Simulation summary

We ran r²SCAN-L on ZrSe [No. 186] and found that its unit cell volume (4 atoms) is 96.62 Å³.
We ran DFT (PBE) on PdFeCoNi [Pmmm] and found that its unit cell volume is 49.43 Å³ and its number of formula units Z is 1.
When chalcopyrite ZnSiAs2 [I-42d] is calculated with DFT (PBEsol), the unit cell volume is 340.6 Å³ and the number of atoms in the cell is 16.
We ran r²SCAN+rVV10 on C<sub>5</sub>H<sub>5</sub>O<sub>4</sub>Cl [No. 2] and found that its unit cell volume (30 atoms) is 316.5 Å³.